Compound; Symmetry; Functional; Result
MnZn12; Im-3, #204; r²SCAN; "volume of the conventional unit cell 388.1 Å³; number of formula units Z 2"
LiPtRhO4; Imma; r²SCAN; "cell volume V 317.2 Å³; number of atoms in the cell 28"
Sn3C2Ge; I-4m2, #119; GGA-PBEsol; "conventional cell volume 233.9 Å³; number of formula units Z 2"
CsBa(BH4)3; P2_12_12, #18; r²SCAN; unit cell volume (Z = 2) 424.0 Å³
Ag2CdSnS4; Pm, #6; HSE; "volume of the conventional unit cell 203.3 Å³; number of formula units Z 1; volume per atom 25.42 Å³"
CuNb2HS4; Pmma; HSE06+D3; "cell volume (Z = 2) 236.0 Å³; volume per atom 14.75 Å³"
CsRbClBr; P4mm; GGA-PBEsol; conventional cell volume (4 atoms) 134.9 Å³
Zr5GaBi3; P6_3/mcm, #193; r²SCAN; volume of the conventional unit cell (18 atoms) 401.0 Å³
MgZn6S6Se; R3m, #160; PET-OMat-S+D3(BJ) (machine-learned potential); "unit cell volume (hexagonal axes) 851.8 Å³; number of atoms in the cell 42"
V2Te3; C2/m, #12; rVV10; volume of the conventional unit cell (20 atoms) 494.8 Å³
CrMnSi2; P21; r²SCAN; "unit cell volume (8 atoms) 95.12 Å³; volume per atom 11.89 Å³"
Pa2Ni3ZnGe4; P-4m2, #115; r²SCAN; "volume of the conventional unit cell 161.7 Å³; number of formula units Z 1"
CsSnSb; P3m1, #156; r²SCAN; unit cell volume (Z = 1) 125.2 Å³
BiAlF6; R-3; GGA-PBEsol; cell volume (hexagonal axes, 24 atoms) 351.1 Å³
Sc2AgAl3; P6_3/mmc, #194; r²SCAN; "volume of the conventional unit cell 216.8 Å³; number of formula units Z 2"
Li4BaN2; I4_1/amd, #141; PET-OMAD-S (machine-learned potential); unit-cell volume (Z = 4) 409.2 Å³
YZrRe2Os2; Cmc2_1, #36; r²SCAN; unit cell volume (24 atoms) 422.9 Å³
LiMg2Al2NbSi2O12; P2_1, #4; r²SCAN; "unit cell volume (Z = 2) 442.0 Å³; volume per atom 11.05 Å³"
RbFeF4 (rubidium iron tetrafluoride); Pbcn, #60; r²SCAN+U; "volume of the unit cell (Z = 4) 368.9 Å³; volume per atom 15.37 Å³"
Y8Pd; P-62m, #189; r²SCAN; "cell volume V 274.7 Å³; number of formula units Z 1"
Li2MnSiS4; Pna2_1, #33; r²SCAN; "cell volume 643.2 Å³; number of formula units Z 4"
HgBrI; P-4m2, #115; SevenNet-l3i5+D3(BJ) (machine-learned potential); unit cell volume (6 atoms) 224.9 Å³
Bi2AsS2; C2/m, #12; r²SCAN+rVV10; cell volume (Z = 4) 514.4 Å³
Ta4Ti3; P6/mmm, #191; HSE; "cell volume V 124.4 Å³; number of formula units Z 1; volume per atom 17.77 Å³"